With GGA-PBE, we obtain for VMn4Si2 (No. 102) a unit cell volume (Z = 2) of 168.1 Å³.
With GGA-PBEsol, we obtain for ZrBi (No. 129) a volume of the conventional unit cell of 98.50 Å³ and a number of atoms in the cell of 4.